Calculated properties

According to r2SCAN+rVV10, cubic Cu3Au(111) on a rhombohedral InSe(0001) substrate has a shortest distance across of 2.58 Å and an interface dipole of 0.50 eV.